Calculated properties

When SrY4Si3O13 (P63) is calculated with r2SCAN, the peak center of the strongest Raman line is 860 cm^-1, the % of total integrated Raman intensity in the dominant peak is 18, the Raman efficiency (strongest line) is 32 ×10⁻⁹ per cm per sr, the total Raman scattering efficiency S is 180 ×10⁻⁹ per cm per sr and the ⟨ε_∞⟩ is 3.39.

When orthorhombic GaS3Y (Ama2) is calculated with r2SCAN+rVV10 and r2SCAN, the peak center of the strongest Raman line is 314 cm^-1, the % of total integrated Raman intensity in the dominant peak is 23, the Raman efficiency (strongest line) is 580 ×10⁻⁹ per cm per sr, the total Raman scattering efficiency S is 2600 ×10⁻⁹ per cm per sr and the ⟨ε_∞⟩ is 5.02.

We ran r2SCAN on tetragonal F4PdSr (I4/mcm) and found that its peak center of the strongest Raman line is 509 cm^-1, its % of total integrated Raman intensity in the dominant peak is 44, its Raman efficiency (strongest line) is 110 ×10⁻⁹ per cm per sr, its total Raman scattering efficiency S is 240 ×10⁻⁹ per cm per sr and its ⟨ε_∞⟩ is 2.63.

We ran r2SCAN+rVV10 and r2SCAN on tetragonal ordered Mg0.5Zn0.5Te (I-42d) and found that its peak center of the strongest Raman line is 74 cm^-1, its % of total integrated Raman intensity in the dominant peak is 55, its Raman efficiency (strongest line) is 82 ×10⁻⁹ per cm per sr, its total Raman scattering efficiency S is 150 ×10⁻⁹ per cm per sr and its ⟨ε_∞⟩ is 6.21.

When tetragonal BeO4Zn3 (I-42m) is calculated with r2SCAN, the peak center of the strongest Raman line is 612 cm^-1, the % of total integrated Raman intensity in the dominant peak is 43, the Raman efficiency (strongest line) is 49 ×10⁻⁹ per cm per sr, the total Raman scattering efficiency S is 120 ×10⁻⁹ per cm per sr and the ⟨ε_∞⟩ is 3.89.

We ran r2SCAN on monoclinic Be2Se3Zn (Cc) and found that its peak center of the strongest Raman line is 189 cm^-1, its % of total integrated Raman intensity in the dominant peak is 27, its Raman efficiency (strongest line) is 130 ×10⁻⁹ per cm per sr, its total Raman scattering efficiency S is 470 ×10⁻⁹ per cm per sr and its ⟨ε_∞⟩ is 5.86.

We ran r2SCAN on L21 AlNi2Ta and found that its peak center of the strongest Raman line is 130 cm^-1.

We ran r2SCAN+rVV10 and r2SCAN on triclinic GaPSSe3 (P1) and found that its peak center of the strongest Raman line is 179 cm^-1, its % of total integrated Raman intensity in the dominant peak is 27, its Raman efficiency (strongest line) is 2400 ×10⁻⁹ per cm per sr, its total Raman scattering efficiency S is 8900 ×10⁻⁹ per cm per sr and its ⟨ε_∞⟩ is 6.35.

We ran r2SCAN on orthorhombic Na2O7TeU (Ama2) and found that its peak center of the strongest Raman line is 716 cm^-1, its % of total integrated Raman intensity in the dominant peak is 32, its Raman efficiency (strongest line) is 420 ×10⁻⁹ per cm per sr, its total Raman scattering efficiency S is 1300 ×10⁻⁹ per cm per sr and its ⟨ε_∞⟩ is 3.73.

When BiScO3 (C2/c) is calculated with r2SCAN, the peak center of the strongest Raman line is 400 cm^-1, the % of total integrated Raman intensity in the dominant peak is 23, the Raman efficiency (strongest line) is 480 ×10⁻⁹ per cm per sr, the total Raman scattering efficiency S is 2000 ×10⁻⁹ per cm per sr and the ⟨ε_∞⟩ is 5.27.

We ran r2SCAN+rVV10 and r2SCAN on GeSe2 (Ibam) and found that its peak center of the strongest Raman line is 221 cm^-1, its % of total integrated Raman intensity in the dominant peak is 55, its Raman efficiency (strongest line) is 6800 ×10⁻⁹ per cm per sr, its total Raman scattering efficiency S is 12000 ×10⁻⁹ per cm per sr and its ⟨ε_∞⟩ is 5.78.

We ran r2SCAN on rhombohedral BiIn3O8Sr2 (R3m) and found that its peak center of the strongest Raman line is 312 cm^-1, its % of total integrated Raman intensity in the dominant peak is 22, its Raman efficiency (strongest line) is 200 ×10⁻⁹ per cm per sr, its total Raman scattering efficiency S is 900 ×10⁻⁹ per cm per sr and its ⟨ε_∞⟩ is 4.14.